First-principles data

| Formula | Space group | Theory | Remark | Total spin moment per formula unit [μB] |
|---|---|---|---|---|
| W2Si | P4/nmm | vdW-DF-cx | - | 0.00 |
| Y6Al2CH | Fm-3m | DFT-r2SCAN | - | 0.00 |
| Ca2NBr (calcium nitride bromide) | R-3m | DFT-r2SCAN | - | 0.00 |
| LuAlF6 | Fm-3m | PBE0 | - | 0.00 |
| Co4ZnGa11 | P2/m | DFT-r2SCAN | - | 0.00 |
| CoBa2I6 | C2/m | DFT-HSE06 | another spin order may be lower | 3.00 |
| Cs2S2O6 (cesium dithionate) | P6_3mc | r2SCAN+rVV10 | - | 0.00 |
| NaIn3As2Te2 | Pmc21 | r2SCAN+rVV10 | - | 0.00 |
| ScOF | P4/mmm | r2SCAN+rVV10 | - | 0.00 |
| Ba2MnO3 | C2/c | r2SCAN+U | - | 0.00 |
| Ni4Ta2O9 | P-3c1 | PBE+U | - | 0.00 |
| Ba2GdSbO6 double perovskite | - | DFT-PBEsol | other calculations of this phase find no net moment | 7.0 |